DFT results

According to DFT (PBEsol), the neutral copper vacancy in monoclinic CuKH₂ (space group C2/m, #12) (periodic cell with 32 atoms) (remark: doubtful) has a total magnetic moment per cell of 0.264 μB and a maximum local spin moment of 0.052 μB.
According to GAM, neutral phosphorus on the cobalt site in rhombohedral Co₂BaP₂O₈ (space group R3̄, #148) (periodic cell with 52 atoms) has a total magnetic moment per cell of 20 μB and a maximum local spin moment of 2.550 μB.
At the DFT (r2SCAN) level, the neutral zinc vacancy (site 3 of 3) in monoclinic Zn₃Cd₂MgSe₆ (space group Cm, #8) (periodic cell with 36 atoms) (remark: doubtful: the moment doesn't fit the electron count, so bands are partly filled on this k-mesh) shows a total magnetic moment per cell of 1.244 μB and a maximum local spin moment of 0.182 μB.
At the revM06 level, rhenium at the gallium position in GaInO₃ II (12.5% Re-doped) (remark: doubtful) shows a total magnetic moment per cell of 4 μB and a maximum local spin moment of 3.569 μB.
According to r²SCAN+D3(BJ)-ATM, neutral carbon at an interstitial site in monoclinic Mo₂N₃ (space group Cm, #8) (periodic cell with 30 atoms) has a total magnetic moment per cell of 0.033 μB and a maximum local spin moment of 0.019 μB.
According to DFT (PBEsol), nickel at the aluminum position in delafossite silver aluminate (space group R3̄m, #166) (14.3% Ni-doped) has a total magnetic moment per cell of 1.001 μB and a maximum local spin moment of 0.759 μB.
At the WC level, germanium at the nitrogen position (site 1 of 2) in alpha-strontium cyanamide (1/16 substitution) shows a total magnetic moment per cell of 1 μB and a maximum local spin moment of 0.525 μB.
At the OFR2 level, arsenic at the selenium position in tetragonal magnesium indium selenide (space group P4̄2m, #111) (1/16 substitution) shows a total magnetic moment per cell of 1 μB and a maximum local spin moment of 0.352 μB.